Computed values

* RbNa₂P (rubidium sodium phosphide) (Fm3̄m), (100)-oriented surface: r²SCAN+rVV10 specific surface energy 0.40 J m⁻²
* KSc₂I₆ (potassium scandium iodide) (P3̄1m): DFT-PBEsol enthalpy of formation -1.47 eV per atom
* LaPtSi (lanthanum platinum silicide) (I4₁md), ε_biax = -1.5% in the (001) plane: PET-OMat-S (machine-learned potential) volume per atom 22.1 Å3/atom
* ZnIn₂CrF₆ (zinc indium chromium fluoride) (I4/mmm): r²SCAN+U magnetization M 0.40 μB per atom
* Cu2Cr3TiSe8 (R-3m): DFT-r2SCAN Bader partial charge averaged over Cu sites 0.50 e, Bader partial charge averaged over Cr sites 1.25 e, Bader partial charge averaged over Ti sites 1.74 e, Bader partial charge averaged over Se sites -0.81 e
* intermetallic Ba₂AuGa₃ (Fmmm): DFT-r2SCAN plasma frequency ωp 3.32 eV, root-mean-square Fermi velocity 4.74 ×10⁵ m/s, bulk resistivity × electron mean free path 23.2 ×10⁻¹⁶ Ω m², lowest plasma frequency ωp 1.69 eV, largest principal plasma frequency 3.92 eV, product of bulk resistivity and mean free path (ρ0λ) along the optimal axis 17.1 ×10⁻¹⁶ Ω m²
* YMnGe₂ (yttrium manganese germanide) (Cmmm): DFT-r2SCAN enthalpy of formation -0.59 eV per atom
* CaS(100) on an Ag₂ZnSnS₄(001) substrate: r²SCAN+rVV10 ideal work of separation 0.74 J m⁻², closest atomic contact across the interface 2.50 Å, interfacial dipole energy -0.64 eV
* Cs₄CaSn₃Cl₁₂ (cesium calcium tin chloride) (Im3̄m): r²SCAN+rVV10 Vzz(Cs) -0.58 ×10²¹ V/m², electric field gradient asymmetry η at the cesium nucleus 0.00, unsigned quadrupole coupling constant (QCC) of Cs 0.048 MHz, highest nuclear quadrupole resonance frequency of cesium 0.010 MHz, Vzz(Ca) 0.00 ×10²¹ V/m², Vzz(Sn) 4.76 ×10²¹ V/m²
* Bi₃In₃S₈ (bismuth indium sulfide) (R3̄m), holes: r²SCAN with spin–orbit coupling (remark: The undoped crystal's own electrons and holes change the coefficient by 10 μV/K or more up to 10²¹ per cm³ at 300 K, up to 10²¹ at 600 K and up to 10²¹ at 900 K, and the second set's often at heavier doping and lower temperature too. Those values, of which some even have their sign reversed, hang on the overlap, and on giving electrons and holes the same relaxation time. r2SCAN can close a real gap. HSE06 gives these bands no gap) thermopower S with 1e+18 carriers/cm³ at 900 K -6 μV K⁻¹, thermopower S with 1e+19 carriers/cm³ at 900 K -6 μV K⁻¹, thermopower S with 1e+20 carriers/cm³ at 900 K -6 μV K⁻¹, thermopower S with 1e+21 carriers/cm³ at 900 K -12 μV K⁻¹
* CrCo2 (Immm): PET-OMat-S (machine-learned potential) lowest Γ-point phonon frequency excluding acoustic modes (imaginary reported as negative) 162.5 cm-1
* AgAlS2 (P3m1): DFT-r2SCAN vertical energy gap from the conduction band edge to the next band up 3.04 eV, minimum splitting between the top two valence bands near the VBM 0.00 eV, effective hole mass mh* along the direction of smallest mass 0.82 m_0, maximum eigenvalue of the hole effective-mass tensor 1.25 m_0, splitting between the spin-up and spin-down valence band maxima 0.00 eV, splitting between the top two valence bands at the VBM 0.44 eV
* La4BBrCl4 (C2/m), (100) surface, 8.6 Å film: DFT-r2SCAN density of states N(E) averaged over approximately EF ± 0.2 eV 0.434 states/eV per atom
* sodium hexafluorostannate(IV) (P3̄1m): DFT-r2SCAN lowest Γ-point phonon frequency excluding acoustic modes (imaginary reported as negative) 72.67 cm-1, mean electronic dielectric constant ε∞ 1.957, n_avg (long-wavelength limit, mean over directions) 1.399, signed birefringence (nε − nω) 0.002
* C₁₀H₂CuF₁₂O₄ (P1̄): rVV10 magnetization M 0.03 μB per atom
* CmMo2O7F (P2/c): DFT-r2SCAN O 2p orbital occupancy per atom 4.7, occupied O 2p band centre relative to the VBM -2.92 eV, F 2p orbital occupancy per atom 5.5, occupied F 2p band centre relative to the VBM -3.71 eV
* Pd₀.₇₅Ir₀.₂₅Si (Pnma), random alloy: DFT-r2SCAN enthalpy of formation -0.60 eV per atom
* Li₅TaO₅ (lithium tantalum oxide) (C2/m), antisite tantalum on the lithium sublattice, Wyckoff position 4i (0.29, 0, 0.15): r²SCAN with HSE06 band edges (remark: further charges may be stable) unpaired electron count at charge +4 0.00, unpaired electron count at charge +3 1, unpaired electron count at charge +2 0.00, unpaired electron count at charge 0 2, unpaired electron count at charge -1 3
* LaIrGe (I41md): DFT-r2SCAN energy of the highest-frequency phonon mode 31 meV
* BaMn₂O₄ (barium manganese oxide) (P2₁/m), T = 600 K: r²SCAN+U upper cut-off frequency enclosing 50% of the integrated spectral thermal conductivity κ(ω) for 100 nm grains 175 cm-1, upper cut-off frequency enclosing 90% of the integrated spectral thermal conductivity κ(ω) for 100 nm grains 436 cm-1
* C₇H₁₄INaO₆ (C222₁): r²SCAN+rVV10 ΔE_hull 199 meV per atom, cohesive energy 4.26 eV per atom, crystallographic density Dx 1.94 g/cm^3, formation energy per atom including spin-orbit coupling -0.587 eV per atom
* Bi₂PrO₄Cl (P4/mmm): DFT-r2SCAN rms atomic displacement of praseodymium per Cartesian direction at 298 K 0.079 Å, rms atomic displacement of bismuth per Cartesian direction at 298 K 0.081 Å, rms atomic displacement of oxygen per Cartesian direction at 298 K 0.088 Å, rms atomic displacement of chlorine per Cartesian direction at 298 K 0.145 Å
* CuCs₂SbCl₆ (Fm3̄m): DFT-PBEsol crystallographic density Dx 4.076 g/cm^3, mean distance to the closest neighbouring atom 2.722 Å, a 10.27 Å, ⟨d⟩ from the Sb site to its 4 NNs 2.661 Å
* Zr3PdS (Cmcm): DFT-r2SCAN ħω_p (intraband, unscreened) 3.08 eV, lowest principal unscreened plasma frequency 2.45 eV, −ε1/ε2 at 633 nm 0.23, solar absorptance of an opaque sample 43 %, luminous transmittance T_lum for a 10 nm thin film 26 %, ⟨ε2^inter⟩ (800–2500 nm) 37
* ZrNiAl-type AlPdTb: DFT-r2SCAN incompressibility 101 GPa
* P₉Se₄S₂ (P1̄): DFT-PBEsol enthalpy of formation -0.01 eV per atom
* CaAu6Zn6 (Immm): DFT-r2SCAN plasma frequency ωp 5.82 eV, root-mean-square Fermi velocity 9.02 ×10⁵ m/s, bulk resistivity × electron mean free path 13.7 ×10⁻¹⁶ Ω m², lowest plasma frequency ωp 5.46 eV, largest principal plasma frequency 6.36 eV, product of bulk resistivity and mean free path (ρ0λ) along the optimal axis 12.0 ×10⁻¹⁶ Ω m²
* Pt₅CuP (platinum copper phosphide) (P4/mmm), +2.4% uniaxial strain parallel to [100]: DFT (LDA) density of states N(E) averaged over approximately EF ± 0.2 eV 0.774 states/eV per atom, energy difference ΔE with respect to the unstrained lattice 4.034 meV per atom, uniaxial tensile stress (negative in compression) 3.925 GPa
* intermetallic SrMgAu₂Zn (I4̄m2): DFT-r2SCAN Au 5d orbital occupancy per atom 9.8, normalized first moment of the occupied Au 5d projected density of states about EF -4.94 eV, Zn 3d orbital occupancy per atom 10, normalized first moment of the occupied Zn 3d projected density of states about EF -7.50 eV
* GaAgGeO₄ (I4̄): DFT-r2SCAN highest electromechanical coupling k² in the thickness-shear mode 6.7 %, max. e31,f (clamped film) 0.46 C/m2, (e31,f²/ε)_max 3.2 GPa
* Ni2ZrAl (Fm-3m): HSE06+D3 magnetization M 0.22 μB per atom
* Cu4CrS4 (I-42m): r²SCAN with spin–orbit coupling MAE per unit volume 0.068 MJ/m³, magnetic anisotropy energy (MAE) 0.064 meV per magnetic atom, spin-only saturation magnetization μ₀M_s 0.15 T